* SeS2 (P1): r²SCAN+rVV10 stiffness matrix element C<sub>45</sub> 0.7 GPa, stiffness matrix element C<sub>46</sub> -0.1 GPa, stiffness matrix element C<sub>56</sub> -0.4 GPa
* orthorhombic Bi<sub>2</sub>O<sub>5</sub>B (Cmc2<sub>1</sub>, orthorhombic): r²SCAN transport spin polarization (negative if minority spins dominate) 0.00 %, lowest Drude plasma frequency in any crystal direction 1.23 eV, maximum plasma frequency over all directions 2.98 eV, ρ × λ 30.9 10⁻¹⁶ Ω m², ρλ figure of merit along the optimum axis 15.6 10⁻¹⁶ Ω m², resistivity–mean free path product along the least favorable axis 94.3 10⁻¹⁶ Ω m²